Computed values

Calculations on Y2PaCH4 [R3m] with PBEsol, quasi-harmonic to first order, at constant pressure yield a PBEsol specific heat at constant pressure at 300 K of 112.0 J/(mol K).
Calculations on ZnFe4B4 [P-4m2] with PBEsol, quasi-harmonic to first order, at constant pressure, with the electrons' part, if any yield a PBEsol specific heat at constant pressure at 300 K of 171.9 J/(mol K).
Calculations on BaB2C4 [Ama2] with PBEsol, quasi-harmonic to first order, at constant pressure, with the electrons' part, if any yield a PBEsol specific heat at constant pressure at 300 K of 84.7 J/(mol K).
With PBEsol, quasi-harmonic to first order, at constant pressure, we obtain for RuLaPO [P4/nmm] a PBEsol specific heat at constant pressure at 300 K of 87.6 J/(mol K).
Calculations on ThCuPO [P4/nmm] with PBEsol, quasi-harmonic to first order, at constant pressure yield a PBEsol specific heat at constant pressure at 300 K of 90.0 J/(mol K).
Calculations on calcite-type LuBO3 with PBEsol, quasi-harmonic to first order, at constant pressure yield a PBEsol specific heat at constant pressure at 300 K of 83.0 J/(mol K).
With PBEsol, quasi-harmonic to first order, at constant pressure, with the electrons' part, if any, we obtain for YHgTlPb [Pmmm] a PBEsol specific heat at constant pressure at 300 K of 104.0 J/(mol K).
With PBEsol, quasi-harmonic to first order, at constant pressure, we obtain for NdRe2Si2 [Imma] a PBEsol specific heat at constant pressure at 300 K of 115.0 J/(mol K).